First-principles data

At the first-order quasi-harmonic phonons in HSE06 (with r2SCAN's k-mesh correction) level, tetragonal O4 Si1 Zr1 (I4₁/amd) shows a HSE06 bulk modulus (Reuss average) at 300 K of 216.5 GPa, an average linear CTE (300–1000 K, HSE06) of 4.0 ×10⁻⁶ K⁻¹, a mean linear thermal expansivity α_V/3 at 300 K from HSE06 of 2.9 ×10⁻⁶ K⁻¹, an average Grüneisen parameter at 300 K (HSE06) of 0.76, a HSE06 isobaric heat capacity at 300 K of 99.6 J/(mol K) and an isochoric temperature derivative of pressure at 300 K from the HSE06 hybrid functional of 1.90 MPa/K. Measurements on it find a bulk modulus of 223.9 GPa (zircon, 298 K, adiabatic), a linear thermal expansion coefficient of 4.2 10⁻⁶/K (zircon, 273 to 1273 K, mean linear coefficient), a Grüneisen parameter of 1.071 (zircon, 298 K) and a heat capacity of 98.83 J/(mol K) (tetragonal, 298 K).

At the r²SCAN level, tetragonal Ni9 Pt2 Sb1 (P4/mmm) shows an E above hull of 36 meV/atom, a cohesive energy of 4.72 eV per atom, a total DOS at the Fermi energy of 1.12 per eV per atom, an unrenormalized Sommerfeld coefficient γ_0 of 31.8 mJ/(mol K²), a ρ_calc of 11.89 g/cm³ and a spin-orbit-corrected formation energy per atom of -0.073 eV per atom.

At the r²SCAN level, monoclinic Cu1 In1 Pd4 (C2/m) shows an E above hull of 54 meV/atom, a cohesive energy of 4.10 eV per atom, a total DOS at the Fermi energy of 0.35 per eV per atom, an unrenormalized Sommerfeld coefficient γ_0 of 4.98 mJ/(mol K²) and a ρ_calc of 11.04 g/cm³.

At the PBEsol+DMFT level, monoclinic Co2 Ir1 (C2/m) shows a coefficient of the T-linear term in the electronic heat capacity of 32.64 mJ/(mol K²).

At the r2SCAN+rVV10 level, monoclinic Au1 Nb8 Se20 (C2/m) shows an E above hull of 0.0 meV/atom, a cohesive energy of 4.73 eV per atom, a total DOS at the Fermi energy of 0.32 per eV per atom, an unrenormalized Sommerfeld coefficient γ_0 of 21.5 mJ/(mol K²), a ρ_calc of 6.35 g/cm³ and a spin-orbit-corrected formation energy per atom of -0.865 eV per atom.

At the r²SCAN level, YNi2Zn (Pmma) shows an E above hull of 14 meV/atom, a cohesive energy of 4.13 eV per atom, a total DOS at the Fermi energy of 0.71 per eV per atom, an unrenormalized Sommerfeld coefficient γ_0 of 6.64 mJ/(mol K²) and a ρ_calc of 7.09 g/cm³.

At the r2SCAN+DMFT at 600 K with a fixed double counting level, hexagonal N1 Ru1 V2 (P6₃/mmc) shows a relative DMFT spectral weight of the magnetic ions at the poorer gap edge (taken as 0 for no gap or a gap set by a wide band) of 0.00 % and an electronic heat capacity coefficient by DMFT of 6.32 mJ/(mol K²).

According to r²SCAN, orthorhombic Ca5 Mg2 Ni2 (Cmce) has an E above hull of 106 meV/atom, a cohesive energy of 2.57 eV per atom, a total DOS at the Fermi energy of 0.56 per eV per atom, an unrenormalized Sommerfeld coefficient γ_0 of 11.88 mJ/(mol K²) and a ρ_calc of 2.39 g/cm³.

At the r²SCAN level, orthorhombic Cu1 Ga2 Ni5 (Pbam) shows an E above hull of 13 meV/atom, a cohesive energy of 4.36 eV per atom, a total DOS at the Fermi energy of 0.65 per eV per atom, an unrenormalized Sommerfeld coefficient γ_0 of 12.24 mJ/(mol K²) and a ρ_calc of 9.20 g/cm³.

According to PBEsol+DMFT, tetragonal Nb1 O6 Pb2 Ti1 (P4/mmm) has a coefficient of the T-linear term in the electronic heat capacity of 7.86 mJ/(mol K²).

At the r²SCAN level, orthorhombic Ag1 Au2 Sr3 (Cmmm) shows an E above hull of 61 meV/atom, a cohesive energy of 3.10 eV per atom, a total DOS at the Fermi energy of 0.73 per eV per atom, an unrenormalized Sommerfeld coefficient γ_0 of 10.32 mJ/(mol K²), a ρ_calc of 7.52 g/cm³ and a spin-orbit-corrected formation energy per atom of -0.585 eV per atom.

According to r²SCAN, monoclinic Ag1 Ba8 Pd2 Rh1 (P2/m) has an E above hull of 16 meV/atom, a cohesive energy of 3.06 eV per atom, a total DOS at the Fermi energy of 0.33 per eV per atom, an unrenormalized Sommerfeld coefficient γ_0 of 9.5 mJ/(mol K²) and a ρ_calc of 4.64 g/cm³.